{"compound": "KNaFe2Cl6", "space_group": "C2/c, #15", "method": "r2SCAN+U+rVV10", "cell volume V [Å³]": 1026, "number of formula units Z": 4}
{"compound": "β-diniobium nitride", "space_group": "P-31m, #162", "method": "PET-OMat-S (machine-learned potential)", "cell volume V [Å³]": 124.2, "number of atoms in the cell": 9}
{"compound": "Cs2K2AuCl3", "space_group": "P4/mmm, #123", "method": "HSE06", "cell volume V (8 atoms) [Å³]": 323.8}
{"compound": "NbCu2", "space_group": "P6/mmm, #191", "method": "PBEsol", "cell volume V (Z = 1) [Å³]": 39.93, "volume per atom [Å³]": 13.31}
{"compound": "BaZrS3", "space_group": "Pm-3m", "method": "LDA", "cell volume V [Å³]": 120.5, "number of formula units Z": 1}
{"compound": "SrLaBiS", "space_group": "R3m", "method": "SevenNet-0 (machine-learned potential)", "cell volume V (hexagonal axes) [Å³]": 392.3, "number of atoms in the cell": 12}
{"compound": "Cu2Al", "space_group": "P-62m, #189", "method": "r2SCAN", "cell volume V [Å³]": 112.3, "number of atoms in the cell": 9, "volume per atom [Å³]": 12.48}
{"compound": "TiHfCN", "space_group": "P4mm, #99", "method": "MACE-MPA-0 (machine-learned potential)", "cell volume V [Å³]": 89.10, "number of atoms in the cell": 8}
{"compound": "RbBiCrCl6", "space_group": "C2, #5", "method": "r2SCAN+U+rVV10", "cell volume V [Å³]": 563.6, "number of formula units Z": 2}
{"compound": "GeSi5", "space_group": "I-4m2, #119", "method": "r2SCAN+rVV10", "cell volume V [Å³]": 245.0, "number of atoms in the cell": 12, "volume per atom [Å³]": 20.42}
{"compound": "vanadium sesquioxide", "space_group": "Pnma, #62", "method": "PBE", "cell volume V [Å³]": 188.8, "number of formula units Z": 4}
{"compound": "VNi5", "space_group": "C2/m, #12", "method": "HSE06", "cell volume V (12 atoms) [Å³]": 127.9, "volume per atom [Å³]": 10.66}
{"compound": "Pb2HfTiO6", "space_group": "P4mm, #99", "method": "r2SCANh", "cell volume V (10 atoms) [Å³]": 134.8}
{"compound": "ordered HgS0.5Se0.5", "space_group": "P-4m2, #115", "method": "r2SCAN", "cell volume V [Å³]": 111.6, "number of atoms in the cell": 4, "volume per atom [Å³]": 27.89}
{"compound": "GdYO2(OH)2", "space_group": "Pm, #6", "method": "r2SCAN", "cell volume V (8 atoms) [Å³]": 90.56}
{"compound": "ordered MgSe0.75S0.25", "space_group": "P-43m, #215", "method": "SCAN", "cell volume V (8 atoms) [Å³]": 202.0}
{"compound": "BTe", "space_group": "Fmm2, #42", "method": "PET-MAD-S 1.6+D3(BJ) (machine-learned potential)", "cell volume V (Z = 8) [Å³]": 334.5}
{"compound": "Lu2Cr2C3", "space_group": "C2/m, #12", "method": "r2SCAN", "cell volume V [Å³]": 177.9, "number of formula units Z": 2}
{"compound": "MgCd2ZnSe4", "space_group": "Pm, #6", "method": "MACE-MPA-0 (machine-learned potential)", "cell volume V [Å³]": 222.5, "number of formula units Z": 1, "volume per atom [Å³]": 27.81}
{"compound": "Ti2Mn3Ge", "space_group": "R-3m", "method": "r2SCAN", "cell volume V (hexagonal axes) [Å³]": 256.5, "number of formula units Z": 3}
{"compound": "Sn2CSi5", "space_group": "Cm, #8", "method": "PBE", "cell volume V (Z = 2) [Å³]": 329.3, "volume per atom [Å³]": 20.58}
{"compound": "CsRbHg2Bi2", "space_group": "P4mm, #99", "method": "HISS+SOC", "cell volume V [Å³]": 236.7, "number of formula units Z": 1, "volume per atom [Å³]": 39.46}
{"compound": "PbNbO3", "space_group": "Pm-3m, #221", "method": "PBEsol", "cell volume V (Z = 1) [Å³]": 65.89, "volume per atom [Å³]": 13.18}
{"compound": "2H-gallium arsenide", "method": "LDA", "cell volume V [Å³]": 88.78, "number of formula units Z": 2, "volume per atom [Å³]": 22.20}